First-principles data

triclinic AgCu₂MgO₂(SeO₄)₂ in #1
functional: r2SCAN
ΔE_hull: 108 meV per atom
energy of cohesion: 3.74 eV/atom
mass density: 4.49 g/cm^3